Formula & Symmetry & System & Functional & Remark & Result \\
\hline
Y2NiCoO6 & R-3 & - & r2SCAN+U & - & hole mass (in the ab plane) 0.68 m_e; hole mass (along c) 1.0 m_e \\
RbNd$_{2}$CuSeS$_{3}$ & Cmcm, no. 63 & - & r2SCAN+rVV10 & - & electron mass (along a) 0.32 m_e; electron mass (along b) 0.99 m_e; electron mass (along c) 2.7 m_e \\
Ti$_{5}$NbMn$_{6}$ & Immm, no. 71 & - & DFT (r2SCAN) & - & resistivity times mean free path along worst axis 10.6 ×10⁻¹⁶ Ω m²; spin polarisation of current -38 % \\
Cd$_{3}$Mg$_{4}$S$_{6}$Se & R3m, no. 160 & - & DFT-PBEsol & - & lowest optical phonon at the zone centre (negative if imaginary) 24.87 cm⁻¹; mean electronic relative permittivity 5.050; long-wavelength refractive index (mean over directions) 2.247; birefringence (extraordinary less ordinary index) -0.021 \\
LaCr$_{2}$Fe$_{2}$Al$_{8}$ & Fmmm, no. 69 & - & DFT (r2SCAN) & - & shear modulus 78 GPa; Young's modulus 185 GPa \\
Na$_{2}$Ti$_{2}$As$_{2}$O & I4/mmm, no. 139 & - & r2SCANh & - & volume 17.9 Å³/atom \\
zinc-blende aluminum arsenide & F-43m, no. 216 & valence-band holes & r2SCAN with spin–orbit coupling & - & Seebeck coefficient at 600 K (doping 1e+18 per cm³) 616 μV/K; Seebeck coefficient at 600 K (doping 1e+19 per cm³) 419 μV/K; Seebeck coefficient at 600 K (doping 1e+20 per cm³) 234 μV/K; Seebeck coefficient at 600 K (doping 1e+21 per cm³) 99 μV/K \\
Sc$_{5}$GeTe$_{4}$ & I4/m, no. 87 & (001) surface & DFT (r2SCAN) & - & work function 3.38 eV \\
Ba7CaIr2O12 & R32 & (11-20) surface, ending in 2 Ba over 2 O, from the bulk band edges & DFT (r2SCAN) & The ionisation energy lies outside the usual range, so it may be wrong & surface ionization energy 2.10 eV \\
AgGeAsO$_{6}$ & P312, no. 149 & - & DFT (r2SCAN) & - & shear modulus 84 GPa; Young's modulus 214 GPa \\
Zr$_{2}$PdAl$_{3}$ & P6$_{3}$/mmc, no. 194 & - & PET-OMat-S (machine-learned potential) & - & formation energy -0.70 eV/atom \\
La$_{2}$Pt$_{6}$GeB & I4mm, no. 107 & - & DFT (r2SCAN) & - & interband ε2 (0.5 eV) 24; interband ε2 (0.75 eV) 24; interband ε2 (1 eV) 31; interband ε2 (1.25 eV) 33; interband ε2 (1.5 eV) 33; interband ε2 (2 eV) 21 \\